First-principles data

Task: estimate the r²SCAN+rVV10 with HSE06 band edges result for Te-site F in rhombohedral PbSnTe$_{2}$ (space group R3m) (Wyck. 3a, frac. coords. 0 0 0.77, most defect-favoring growth limit).
Answer: formation energy E$_{f}$ of the defect with charge +1 for a Fermi level at the top of the valence band 0.77 eV and formation energy E$_{f}$ of the defect with charge -1 for a Fermi level at the top of the valence band 1.39 eV

Task: estimate the r²SCAN with HSE06 band edges result for Zn-site Li in cubic ZnBe$_{3}$Te$_{4}$ (space group P$\bar{4}$3m) (defect formation energy minimized over growth conditions).
Answer: formation energy E$_{f}$ of the defect with charge +1 for a Fermi level at the top of the valence band 1.86 eV, formation energy E$_{f}$ of the defect with charge 0 for a Fermi level at the top of the valence band 1.10 eV and formation energy E$_{f}$ of the defect with charge -1 for a Fermi level at the top of the valence band 1.22 eV

Task: estimate the r²SCAN with HSE06 band edges result for a vacancy on the Sc sublattice in triclinic Sc$_{2}$S$_{3}$ (space group P$\bar{1}$) (2i site at (0.33, 0.75, 0.75), under the growth conditions most favorable for the defect) (remark: further charges may be stable).
Answer: formation energy E$_{f}$ of the defect with charge +1 for a Fermi level at the top of the valence band 2.35 eV, formation energy E$_{f}$ of the defect with charge -1 for a Fermi level at the top of the valence band 3.49 eV and formation energy E$_{f}$ of the defect with charge -3 for a Fermi level at the top of the valence band 4.64 eV

Task: estimate the r²SCAN+rVV10 with HSE06 band edges result for an interstitial H atom in rhombohedral Sb$_{2}$TeSe$_{2}$ (space group R3m) (defect formation energy minimized over growth conditions).
Answer: formation energy E$_{f}$ of the defect with charge +1 for a Fermi level at the top of the valence band 1.03 eV and formation energy E$_{f}$ of the defect with charge -1 for a Fermi level at the top of the valence band 1.66 eV

Task: estimate the r²SCAN+rVV10 with HSE06 band edges result for a Se antisite on the Te site in tetragonal In$_{2}$TeSe$_{2}$ (space group I4$_{1}$md) (defect formation energy minimized over growth conditions).
Answer: formation energy E$_{f}$ of the defect with charge +1 for a Fermi level at the top of the valence band 0.16 eV, formation energy E$_{f}$ of the defect with charge 0 for a Fermi level at the top of the valence band 0.22 eV, formation energy E$_{f}$ of the defect with charge -1 for a Fermi level at the top of the valence band 2.81 eV and formation energy E$_{f}$ of the defect with charge -2 for a Fermi level at the top of the valence band 4.66 eV

Q: What does r²SCAN with HSE06 band edges give for interstitial H in TaVO5 (space group P21/c) (in the growth that favours it most) (remark: further charges may be stable)?
A: The formation energy E$_{f}$ of the defect with charge +1 for a Fermi level at the top of the valence band is -2.51 eV and the formation energy E$_{f}$ of the defect with charge 0 for a Fermi level at the top of the valence band is 0.68 eV.

Q: What does r²SCAN+rVV10 with HSE06 band edges give for La vacancy in La3CuGeSe7 (space group P63) (in the growth that favours it most) (remark: further charges may be stable)?
A: The formation energy E$_{f}$ of the defect with charge +3 for a Fermi level at the top of the valence band is 2.48 eV, the formation energy E$_{f}$ of the defect with charge +1 for a Fermi level at the top of the valence band is 2.26 eV, the formation energy E$_{f}$ of the defect with charge 0 for a Fermi level at the top of the valence band is 3.32 eV, the formation energy E$_{f}$ of the defect with charge -1 for a Fermi level at the top of the valence band is 3.39 eV, the formation energy E$_{f}$ of the defect with charge -2 for a Fermi level at the top of the valence band is 3.51 eV and the formation energy E$_{f}$ of the defect with charge -3 for a Fermi level at the top of the valence band is 4.57 eV.

Task: estimate the r²SCAN with HSE06 band edges result for a S interstitial in orthorhombic CuPdSbS$_{3}$ (space group P2$_{1}$2$_{1}$2$_{1}$) (defect formation energy minimized over growth conditions) (remark: further charges may be stable).
Answer: formation energy E$_{f}$ of the defect with charge 0 for a Fermi level at the top of the valence band 1.66 eV, formation energy E$_{f}$ of the defect with charge -1 for a Fermi level at the top of the valence band 3.10 eV and formation energy E$_{f}$ of the defect with charge -2 for a Fermi level at the top of the valence band 4.67 eV

Task: estimate the r²SCAN with HSE06 band edges result for Zn-site Al in tetragonal LaZnSbO (space group P4/nmm) (defect formation energy minimized over growth conditions).
Answer: formation energy E$_{f}$ of the defect with charge +1 for a Fermi level at the top of the valence band 1.16 eV and formation energy E$_{f}$ of the defect with charge 0 for a Fermi level at the top of the valence band 1.74 eV

Task: estimate the r²SCAN with HSE06 band edges result for an interstitial H atom in rhombohedral RhF$_{3}$ (space group R$\bar{3}$c) (defect formation energy minimized over growth conditions).
Answer: formation energy E$_{f}$ of the defect with charge +1 for a Fermi level at the top of the valence band -0.35 eV and formation energy E$_{f}$ of the defect with charge 0 for a Fermi level at the top of the valence band 1.71 eV

Q: What does r²SCAN+rVV10 with HSE06 band edges give for Al-site Si in rhombohedral Ga$_{4}$AlSb$_{5}$ (space group R3m) (defect formation energy minimized over growth conditions)?
A: The formation energy E$_{f}$ of the defect with charge +1 for a Fermi level at the top of the valence band is 0.28 eV, the formation energy E$_{f}$ of the defect with charge 0 for a Fermi level at the top of the valence band is 1.24 eV and the formation energy E$_{f}$ of the defect with charge -1 for a Fermi level at the top of the valence band is 2.57 eV.

Q: What does r²SCAN with HSE06 band edges give for O-site Cl in monoclinic MgTi$_{2}$O$_{2}$(PO$_{4}$)$_{2}$ (space group P2$_{1}$/c) (Wyckoff 4e, fractional coordinates (0.23, 0.16, 1.0), defect formation energy minimized over allowed chemical potentials) (remark: further charges may be stable)?
A: The formation energy E$_{f}$ of the defect with charge +1 for a Fermi level at the top of the valence band is -2.98 eV and the formation energy E$_{f}$ of the defect with charge 0 for a Fermi level at the top of the valence band is 0.70 eV.

Q: What does r²SCAN+rVV10 with HSE06 band edges give for Se-site F in orthorhombic Sb$_{2}$Se$_{3}$ (space group Pnma) (4c site (0.37, 0.25, 0.55), most favorable growth conditions for this defect) (remark: further charges may be stable)?
A: The formation energy E$_{f}$ of the defect with charge +1 for a Fermi level at the top of the valence band is -0.19 eV, the formation energy E$_{f}$ of the defect with charge 0 for a Fermi level at the top of the valence band is 0.90 eV and the formation energy E$_{f}$ of the defect with charge -1 for a Fermi level at the top of the valence band is 1.83 eV.

Task: estimate the r²SCAN with HSE06 band edges result for interstitial H in pre-perovskite PbTiO3 (space group I4/m) (in the growth that favours it most) (remark: further charges may be stable).
Answer: formation energy E$_{f}$ of the defect with charge +1 for a Fermi level at the top of the valence band -1.43 eV and formation energy E$_{f}$ of the defect with charge -1 for a Fermi level at the top of the valence band 4.50 eV

Q: What does r²SCAN+rVV10 with HSE06 band edges give for Bi vacancy in Bi3GaS6 (space group Cmc21) (site 8b at 0.19 0.4 0.07, in the growth that favours it most) (remark: further charges may be stable)?
A: The formation energy E$_{f}$ of the defect with charge +3 for a Fermi level at the top of the valence band is -1.64 eV, the formation energy E$_{f}$ of the defect with charge +2 for a Fermi level at the top of the valence band is -0.78 eV, the formation energy E$_{f}$ of the defect with charge +1 for a Fermi level at the top of the valence band is -0.21 eV, the formation energy E$_{f}$ of the defect with charge 0 for a Fermi level at the top of the valence band is 1.54 eV, the formation energy E$_{f}$ of the defect with charge -1 for a Fermi level at the top of the valence band is 2.21 eV and the formation energy E$_{f}$ of the defect with charge -2 for a Fermi level at the top of the valence band is 3.82 eV.

Q: What does r²SCAN with HSE06 band edges give for N on O's site in Y6SeO12 (space group R-3) (site 18f at 0.04 0.18 0.89, in equilibrium with the phases into which the crystal would decompose)?
A: The formation energy E$_{f}$ of the defect with charge +1 for a Fermi level at the top of the valence band is 3.65 eV, the formation energy E$_{f}$ of the defect with charge 0 for a Fermi level at the top of the valence band is 4.99 eV and the formation energy E$_{f}$ of the defect with charge -1 for a Fermi level at the top of the valence band is 7.13 eV.

Q: What does r²SCAN with HSE06 band edges give for a Ca antisite on the Ga site in monoclinic CaGa$_{2}$O$_{4}$ (space group P2$_{1}$/c) (Wyckoff 4e, fractional coordinates (0.3, 0.1, 0.89), defect formation energy minimized over allowed chemical potentials) (remark: further charges may be stable)?
A: The formation energy E$_{f}$ of the defect with charge +1 for a Fermi level at the top of the valence band is 1.73 eV, the formation energy E$_{f}$ of the defect with charge 0 for a Fermi level at the top of the valence band is 3.21 eV and the formation energy E$_{f}$ of the defect with charge -1 for a Fermi level at the top of the valence band is 4.57 eV.

Q: What does r²SCAN with HSE06 band edges give for interstitial H in SrO2 (space group C2/c) (in equilibrium with the phases into which the crystal would decompose)?
A: The formation energy E$_{f}$ of the defect with charge +1 for a Fermi level at the top of the valence band is 0.65 eV, the formation energy E$_{f}$ of the defect with charge 0 for a Fermi level at the top of the valence band is 1.16 eV and the formation energy E$_{f}$ of the defect with charge -1 for a Fermi level at the top of the valence band is 2.86 eV.

Task: estimate the r²SCAN with HSE06 band edges result for a vacancy on the Nd sublattice in monoclinic Nd(IO$_{3}$)$_{3}$ (space group P2$_{1}$/c) (μ$_{i}$ fixed by the host's decomposition phases) (remark: further charges may be stable).
Answer: formation energy E$_{f}$ of the defect with charge +1 for a Fermi level at the top of the valence band 2.46 eV, formation energy E$_{f}$ of the defect with charge 0 for a Fermi level at the top of the valence band 4.61 eV, formation energy E$_{f}$ of the defect with charge -1 for a Fermi level at the top of the valence band 6.54 eV and formation energy E$_{f}$ of the defect with charge -3 for a Fermi level at the top of the valence band 10.20 eV

Task: estimate the r²SCAN with HSE06 band edges result for Cr on Al's site in Sr5CaAl2O8F2 (space group Fmm2) (in the growth that favours it most).
Answer: formation energy E$_{f}$ of the defect with charge -3 for a Fermi level at the top of the valence band 17.10 eV

Task: estimate the r²SCAN+rVV10 with HSE06 band edges result for Te on Bi's site in Bi2Te3 (space group C2/m) (site 4i at 0.23 0 0.69, in the growth that favours it most).
Answer: formation energy E$_{f}$ of the defect with charge +1 for a Fermi level at the top of the valence band 0.06 eV, formation energy E$_{f}$ of the defect with charge 0 for a Fermi level at the top of the valence band 0.59 eV and formation energy E$_{f}$ of the defect with charge -1 for a Fermi level at the top of the valence band 1.15 eV

Q: What does r²SCAN with HSE06 band edges give for a Te antisite on the K site in trigonal K$_{2}$TeO$_{3}$ (space group P$\bar{3}$) (Wyckoff position 1b at (0, 0, 0.5), most favourable chemical potential limit for the defect)?
A: The formation energy E$_{f}$ of the defect with charge +3 for a Fermi level at the top of the valence band is -3.19 eV, the formation energy E$_{f}$ of the defect with charge +2 for a Fermi level at the top of the valence band is -1.42 eV, the formation energy E$_{f}$ of the defect with charge +1 for a Fermi level at the top of the valence band is -0.27 eV, the formation energy E$_{f}$ of the defect with charge 0 for a Fermi level at the top of the valence band is 2.30 eV, the formation energy E$_{f}$ of the defect with charge -1 for a Fermi level at the top of the valence band is 4.54 eV and the formation energy E$_{f}$ of the defect with charge -2 for a Fermi level at the top of the valence band is 8.25 eV.

Task: estimate the r²SCAN+rVV10 with HSE06 band edges result for Mg vacancy in MgCd4Te5 (space group R3m) (in the growth that favours it most).
Answer: formation energy E$_{f}$ of the defect with charge +2 for a Fermi level at the top of the valence band 1.67 eV, formation energy E$_{f}$ of the defect with charge +1 for a Fermi level at the top of the valence band 2.72 eV, formation energy E$_{f}$ of the defect with charge 0 for a Fermi level at the top of the valence band 2.21 eV, formation energy E$_{f}$ of the defect with charge -1 for a Fermi level at the top of the valence band 2.30 eV and formation energy E$_{f}$ of the defect with charge -2 for a Fermi level at the top of the valence band 3.10 eV

Task: estimate the r²SCAN with HSE06 band edges result for Al-site Ag in AlN (defect formation energy minimized over growth conditions).
Answer: formation energy E$_{f}$ of the defect with charge 0 for a Fermi level at the top of the valence band 6.14 eV, formation energy E$_{f}$ of the defect with charge -1 for a Fermi level at the top of the valence band 8.11 eV and formation energy E$_{f}$ of the defect with charge -2 for a Fermi level at the top of the valence band 10.88 eV

Q: What does r²SCAN with HSE06 band edges give for In on Si's site in In2Si2O7 (space group C2/m) (in the growth that favours it most)?
A: The formation energy E$_{f}$ of the defect with charge +1 for a Fermi level at the top of the valence band is 3.72 eV, the formation energy E$_{f}$ of the defect with charge 0 for a Fermi level at the top of the valence band is 4.04 eV and the formation energy E$_{f}$ of the defect with charge -1 for a Fermi level at the top of the valence band is 5.50 eV.

Task: estimate the r²SCAN+rVV10 with HSE06 band edges result for Se vacancy in Cu2CdSnTeSe3 (space group Cm) (site 2a at 0.88 0 0.77, in the growth that favours it most) (remark: further charges may be stable).
Answer: formation energy E$_{f}$ of the defect with charge 0 for a Fermi level at the top of the valence band 1.20 eV

Task: estimate the r²SCAN with HSE06 band edges result for N on S's site in HgBeS2 (space group Pna21) (site 4a at 0.11 0.16 0.6, in the growth that favours it most).
Answer: formation energy E$_{f}$ of the defect with charge +1 for a Fermi level at the top of the valence band 2.81 eV and formation energy E$_{f}$ of the defect with charge -1 for a Fermi level at the top of the valence band 3.98 eV

Task: estimate the r²SCAN with HSE06 band edges result for an Y interstitial in orthorhombic YOF (space group Pnma) (defect formation energy minimized over growth conditions).
Answer: formation energy E$_{f}$ of the defect with charge +3 for a Fermi level at the top of the valence band -8.20 eV, formation energy E$_{f}$ of the defect with charge +2 for a Fermi level at the top of the valence band -4.16 eV, formation energy E$_{f}$ of the defect with charge +1 for a Fermi level at the top of the valence band 0.29 eV, formation energy E$_{f}$ of the defect with charge 0 for a Fermi level at the top of the valence band 5.81 eV and formation energy E$_{f}$ of the defect with charge -1 for a Fermi level at the top of the valence band 11.74 eV

Task: estimate the r²SCAN with HSE06 band edges result for a Zn antisite on the S site in orthorhombic Dy$_{2}$ZnS$_{4}$ (space group Pnma) (Wyckoff position 8d at (0.17, 0.52, 0.25), chemical potential limit that minimizes the defect formation energy) (remark: further charges may be stable).
Answer: formation energy E$_{f}$ of the defect with charge -2 for a Fermi level at the top of the valence band 9.77 eV

Q: What does r²SCAN with HSE06 band edges give for Al on Zn's site in Mg3ZnO4 (space group Cm) (in the growth that favours it most) (remark: further charges may be stable)?
A: The formation energy E$_{f}$ of the defect with charge +1 for a Fermi level at the top of the valence band is -2.88 eV and the formation energy E$_{f}$ of the defect with charge 0 for a Fermi level at the top of the valence band is 1.33 eV.

Task: estimate the r²SCAN with HSE06 band edges result for Mo vacancy in Ba2MgMoO6 (space group Fm-3m) (in the growth that favours it most).
Answer: formation energy E$_{f}$ of the defect with charge -5 for a Fermi level at the top of the valence band 18.56 eV and formation energy E$_{f}$ of the defect with charge -6 for a Fermi level at the top of the valence band 21.18 eV

Q: What does r²SCAN with HSE06 band edges give for Si-site B in monoclinic Al$_{2}$Si$_{2}$O$_{7}$ (space group C2/c) (defect formation energy minimized over growth conditions) (remark: further charges may be stable)?
A: The formation energy E$_{f}$ of the defect with charge 0 for a Fermi level at the top of the valence band is 2.58 eV and the formation energy E$_{f}$ of the defect with charge -1 for a Fermi level at the top of the valence band is 4.47 eV.